crystal  symmetry  case  theory  remark  formation energy [eV]
CuNbO3  C2/m  neutral O vacancy, site 4i at 0.32 0 0.98, O-rich  r2SCAN meta-GGA  -  4.86
SnGeO$_{2}$  P4/nmm, #129  Ge$_{\mathrm{i}}$[0] center, 32-atom cell, from the pure elements  r2SCAN+rVV10  -  3.77
Pd4CuSn  C2/m  neutral Pd vacancy (next to 2 Cu, 7 Pd and 3 Sn), 36-atom cell, from the pure elements  GGA-PBEsol  -  1.09
Ta$_{2}$Pd$_{9}$Au  P4/mmm, #123  Au$_{\mathrm{Ta}}$[0] center, 24-atom cell, from the pure elements  GGA-PBEsol  doubtful  2.08
KPb$_{2}$BiSe$_{2}$S$_{2}$  C2/m, #12  V$_{\mathrm{Pb}}$[0] center, Pb-rich  r2SCAN+rVV10  -  2.85
Cu$_{3}$ZnGa$_{2}$Si$_{5}$AsP$_{12}$  I$\bar{4}$, #82  V$_{\mathrm{Cu}}$[0] center, Cu-rich  r2SCAN meta-GGA  -  1.66
Ru$_{8}$GeSi$_{7}$  P4/mmm, #123  V$_{\mathrm{Si}}$[0] center (site 3 of 5), 32-atom cell, from the pure elements  HSE06 hybrid DFT  doubtful: it includes the strain energy of another functional's geometry  1.30
Pb$_{6}$Se$_{5}$Te  Pmmm, #47  V$_{\mathrm{Se}}$[0] center (site 1 of 3), 24-atom cell, from the pure elements  MACE-MPA-0 (machine-learned potential)  -  2.05
TlSe-type KInS2  I4/mcm  neutral H interstitial, 32-atom cell, from the pure elements  HSE06 hybrid DFT  doubtful: it includes the strain energy of another functional's geometry  2.45
Co3PdN  Pm-3m  neutral N vacancy, 40-atom cell, from the pure elements  MACE-MPA-0 (machine-learned potential)  -  0.69
Ca$_{2}$LaAlN  P4/mmm, #123  Ca$_{\mathrm{La}}$[0] center, 30-atom cell, from the pure elements  TM  doubtful: it includes the strain energy of another functional's geometry  0.57
GeSi$_{7}$  Pmn2$_{1}$, #31  Si$_{\mathrm{Ge}}$[0] center, 32-atom cell, Si-rich  vdW-DF2  doubtful: it includes the strain energy of another functional's geometry  0.17
In$_{3}$Ga$_{3}$N$_{4}$As$_{2}$  Cm, #8  Ga$_{\mathrm{In}}$[0] center (next to 1 N), 36-atom cell, from the pure elements  HSE06 hybrid DFT  doubtful: it includes the strain energy of another functional's geometry  -1.06
Ca$_{4}$LaSe$_{5}$  I4/mmm, #139  V$_{\mathrm{Ca}}$[0] center (site 2 of 2), 30-atom cell, from the pure elements  vdW-DF3-opt2  doubtful: it includes the strain energy of another functional's geometry  2.67
MgGeAs$_{2}$ (magnesium germanium arsenide)  I$\bar{4}$2d, #122  V$_{\mathrm{Ge}}$[0] center, Ge-rich  r2SCAN meta-GGA  ends as As on Ge's site beside a vacancy of As  1.97
TaWSSe$_{3}$  P$\bar{6}$m2, #187  V$_{\mathrm{Se}}$[0] center (site 3 of 3), 36-atom cell, from the pure elements  PET-MAD-S 1.6 (machine-learned potential)  doubtful: it includes the strain energy of another functional's geometry  3.49
CaAu$_{6}$Zn$_{6}$  C2/m, #12  V$_{\mathrm{Zn}}$[0] center (site 2 of 2), 26-atom cell, from the pure elements  GGA-PBEsol  -  0.87
MnTi$_{3}$O$_{6}$  P1, #1  V$_{\mathrm{O}}$[0] center, O-rich  r2SCAN+U  -  5.96
PbFCl-type lanthanum fluoride sulfide  -  V$_{\mathrm{F}}$[0] center, F-rich  r2SCAN meta-GGA  -  5.92
Pd$_{3}$Au$_{8}$  C2/m, #12  V$_{\mathrm{Au}}$[0] center (site 1 of 4), 33-atom cell, Au-rich  MACE-MPA-0 (machine-learned potential)  -  0.89
YbCuPbSe$_{3}$  Cmcm, #63  H$_{\mathrm{i}}$[0] center, 36-atom cell, from the pure elements  MS-B86bl  doubtful: it includes the strain energy of another functional's geometry  0.02
Ba$_{6}$Sr$_{2}$Mg  C2/m, #12  V$_{\mathrm{Mg}}$[0] center, Mg-rich  r2SCAN meta-GGA  -  0.35
Sn$_{4}$Ge$_{2}$STe$_{5}$  P3m1, #156  Ge$_{\mathrm{Te}}$[0] center (site 1 of 5), 36-atom cell, from the pure elements  GGA-PBEsol  doubtful: the cells may differ in a second way, such as a distortion that only some of them made, so their differences needn't come from the stated change  1.09
zinc sulphide polytype 54R  -  V$_{\mathrm{S}}$[0] center, site 3a at 0 0 0.8, S-rich  r2SCAN meta-GGA  -  3.99
HfTi$_{2}$SiO$_{8}$  Imm2, #44  Si$_{\mathrm{Ti}}$[0] center (site 1 of 2), 48-atom cell, from the pure elements  r2SCAN+D3(BJ)  doubtful: the cell's symmetry or starting geometry may have kept it from a lower structure  1.97
InGa$_{2}$As$_{3}$  Cc, #9  V$_{\mathrm{As}}$[0] center, site 4a at 0.36 0.41 0.11, As-rich  r2SCAN+rVV10  -  2.97
Li2CrO2F  P-3m1  neutral O interstitial, 24-atom cell, from the pure elements  HSE06 hybrid DFT  not the ground state  2.73
Ba2Pd6GeAs  R-3m  neutral Ba vacancy, 30-atom cell, from the pure elements  GGA-PBEsol  -  3.68
B$_{4}$P$_{3}$As  P3m1, #156  P$_{\mathrm{B}}$[0] center (site 1 of 4), 32-atom cell, from the pure elements  mBEEF  doubtful  3.64
InGa2Al4N7  R3m  neutral Al vacancy (site 3 of 4), 42-atom cell, from the pure elements  SevenNet-0 (machine-learned potential)  -  8.23
double perovskite MgLa$_{2}$GeO$_{6}$  -  Mg$_{\mathrm{La}}$[0] center, 30-atom cell, from the pure elements  WC  doubtful: it includes the strain energy of another functional's geometry  5.44
MgHgSe$_{2}$  P3m1, #156  V$_{\mathrm{Hg}}$[0] center, Hg-rich  r2SCAN+rVV10  -  2.30